DFT results

Within r2SCAN meta-GGA, MgGa2O4 (Pnma) is found to have a hydrogenic donor binding energy of 15.5 meV, an aB* of a hydrogen-like donor of 25.8 angstrom and an ε_static (point-charge screening) of 18.0.